Computed values

When Ba2BiInSe5 in Cmc21 (on the r2SCAN+rVV10 structure) is calculated with HISS, the calculated band gap is 2.0 eV. Experiment gives it an optical gap of 1.4 eV (powder, 298 K, diffuse reflectance).